DFT results

formula & symmetry & system & method & remark & result \\
\hline
Pt3CuAl2 & P3m1 & +2.4% biaxial strain in the (0001) plane & EAM (force field) & doubtful: it relaxed to a cell whose proportions differ from the given one's by over 8% & strain energy 14.74 meV atom⁻¹; average in-plane stress (tensile positive) 6.463 GPa \\
Ti4AlN3 & P63/mmc & +1.2% biaxial strain in the (0001) plane & GFN1-xTB (tight binding) & - & strain energy 3.375 meV atom⁻¹; average in-plane stress (tensile positive) 4.183 GPa \\
GaAlP2 & P3m1 & +2% biaxial strain in the (0001) plane, other dimensions held & GFN1-xTB (tight binding) & - & strain energy 8.976 meV atom⁻¹; average in-plane stress (tensile positive) 3.116 GPa \\
Sr$_2$Ca$_2$Bi$_2$S (strontium calcium bismuth sulfide) & I4/mmm & -1.5% uniaxial strain along [001] & GGA-PBEsol & - & strain energy 1.981 meV atom⁻¹; uniaxial normal stress (compression negative) -1.310 GPa \\
Ga$_4$In$_2$PSb$_5$ & P3m1 & +1.2% biaxial strain in the (11-20) plane & GGA-PBEsol & - & strain energy 2.671 meV atom⁻¹; average in-plane stress (tensile positive) 1.214 GPa \\
Cu$_2$Al$_2$SeS$_3$ & C2 & +2% uniaxial strain along [010] & r2SCAN+D3(BJ) & - & strain energy 1.493 meV atom⁻¹; uniaxial normal stress (compression negative) 1.299 GPa \\
BaAg$_2$GeS$_3$Se & P2$_1$ & -2% biaxial strain in the (100) plane & PET-OMat-S (machine-learned potential) & - & strain energy 3.454 meV atom⁻¹; average in-plane stress (tensile positive) -1.091 GPa \\
CB$_4$Cl$_6$O & R3m & +1.5% shear strain between [11-20] and [0001] & r2SCAN+D3(BJ) & - & strain energy 0.058 meV atom⁻¹; shear stress 0.057 GPa \\
Ca2AuBi & Fm-3m & -2.25% biaxial strain in the (001) plane & DFT-LDA & - & strain energy 9.486 meV atom⁻¹; average in-plane stress (tensile positive) -2.601 GPa \\
BeHg4Se5 & I-4 & +2% biaxial strain in the (001) plane & GGA-PBEsol & - & strain energy 3.051 meV atom⁻¹; average in-plane stress (tensile positive) 0.950 GPa \\
Mg$_2$NiGaO$_6$ (magnesium nickel gallium oxide) & R3 & +0.5% biaxial strain in the (0001) plane & MACE-MPA-0 (machine-learned potential) & - & strain energy 0.396 meV atom⁻¹; average in-plane stress (tensile positive) 1.262 GPa \\
Cs$_4$AuHCl$_2$ & P2/m & +0.5% uniaxial strain along [010] & r²SCAN & - & strain energy 0.034 meV atom⁻¹; uniaxial normal stress (compression negative) 0.050 GPa \\